First-principles data

We ran Boltzmann equation in PET-MAD, on a structure that the potential relaxed and DFT didn't on Cs4GaAlSb4 (Pnma) (temperature: 300) and found that its mean lattice thermal conductivity at 300 K by the Boltzmann equation in a learned potential is 0.27 W/(m K), its lattice thermal conductivity in its best direction at 300 K by the Boltzmann equation in a learned potential is 0.31 W/(m K), its lattice thermal conductivity in its worst direction at 300 K by the Boltzmann equation in a learned potential is 0.23 W/(m K), its ratio of the best direction's lattice thermal conductivity to the worst's at 300 K by the Boltzmann equation in a learned potential is 1.33, its mean lattice thermal conductivity with one isotope of each element at 300 K by the Boltzmann equation in a learned potential is 0.27 W/(m K) and its mean width of the phonons, as a share of their frequency, at 300 K by the Boltzmann equation in a learned potential is 4.36 %.